First-principles data

Formula & Symmetry & Case & Method & Remark & Result & experiment \\
\hline
SnInAg$_6$ & P$\bar{6}$m2 & - & r2SCAN & - & C11 120 GPa; C12 73.3 GPa; C13 70.0 GPa; C33 144 GPa; C44 29.4 GPa & - \\
SnNi$_4$Y & Cmmm & - & r2SCAN & - & ε″ (interband, 3 eV) 8.0; ε″ (interband, 5 eV) 6.6 & - \\
amorphous La55Si45 oxide & - & - & r2SCAN+rVV10 & a learned potential made the glass & mean Born effective charge (BEC) on lanthanum atoms 4.04 e; mean Born effective charge (BEC) on oxygen atoms -2.11 e; mean Born effective charge (BEC) on silicon atoms 3.15 e & - \\
ReCeRa$_2$O$_6$ & Fm$\bar{3}$m & - & r2SCAN+U & - & valence-band separation E$_{v1}$ − E$_{v2}$ within the VBM spin channel 0.48 eV & - \\
purple plague (AuAl2) & Fm-3m & - & WC & - & E$_{form}$ -0.42 eV atom⁻¹ & formation enthalpy -30.2 kcal/mol (298 K) \\
Al$_5$Mg$_7$Ca & Imm2 & - & r2SCAN & - & absorption cross section per particle volume (C$_{abs}$/V) for a small sphere immersed in water, 400 to 700 nm 8.2 μm²/μm³; absorption cross section per particle volume (C$_{abs}$/V) for a small sphere immersed in water, 700 to 1350 nm 2.0 μm²/μm³ & - \\
Al$_4$CuPtSc$_2$ & Amm2 & - & r2SCAN & metallic, and in good metals electrons carry most of the heat & κ$_{el}$ at 300 K from the Wiedemann–Franz relation 31 W/m-K; B/G 1.61; longitudinal sound velocity 6.11 km s⁻¹; shear-wave speed c$_s$ 3.56 km s⁻¹; mean sound speed 3.95 km s⁻¹; Debye temperature θ$_D$ 460 K; glass limit of κ$_{lat}$ 1.1 W/m-K & - \\
perovskite CrLuO$_3$ & - & - & r2SCAN+U & - & mean phonon frequency ⟨ω⟩ for Lu atoms 131 cm⁻¹; mean phonon frequency ⟨ω⟩ for Cr atoms 332 cm⁻¹; mean phonon frequency ⟨ω⟩ for O atoms 457 cm⁻¹ & - \\
cubic perovskite SrSiO$_3$ & - & - & r2SCAN & - & electron DOS mass 0.34 mₑ; m*$_{DOS}$,h 4.28 mₑ; minimum CB to CB+1 separation ΔE$_{min}$ around the CBM 2.62 eV; minimum directional electron effective mass 0.34 mₑ; maximum directional electron effective mass 0.34 mₑ; energy separation between the CBM and the opposite-spin conduction band edge 0.00 eV & - \\
KNaAmF6 & P-1 & - & r2SCAN & - & ΔE$_{hull}$ 10 meV atom⁻¹; atomisation energy per atom 4.42 eV atom⁻¹; density 5.46 g cm⁻³; ΔE$_f$ with SOC -3.416 eV atom⁻¹ & - \\
L21 InAu$_2$Tb & - & - & r2SCAN & - & real permittivity ε′ at 633 nm -18; imaginary dielectric function ε$_2$(633 nm) 11 & - \\
BeKRbH$_4$ & Cmcm & - & HSE06 & - & theoretical minimum direct energy gap 5.61 eV; theoretical band gap including spin-orbit coupling 5.40 eV & - \\
Ga$_2$Ni$_3$Yb & P6/mmm & - & r2SCAN & - & g(E$_F$) 0.90 per eV per atom & - \\
MoLu$_6$Sb$_2$ & P$\bar{6}$2m & - & r2SCAN+rVV10 & - & Mo-site V$_{zz}$ 9.60 ×10²¹ V/m²; EFG asymmetry parameter η at the Mo site 0.00; magnitude of e²qQ/h at the Mo site 5.11 MHz; max. NQR freq. (Mo) 1.53 MHz; Sb-site V$_{zz}$ 0.04 ×10²¹ V/m²; EFG asymmetry parameter η at the Sb site 0.00 & - \\
Fm-3m Cu(111) on Cmc21 Mg2PN3(100) & - & - & r2SCAN+rVV10 & - & shortest nearest-neighbor distance across the interface 2.03 Å; interface dipole barrier 2.40 eV & - \\
Ba$_2$Ge$_2$AsP$_3$ & C2 & -1.6% uniaxial strain along [001] & TASK & - & theoretical bandgap energy 1.24 eV & - \\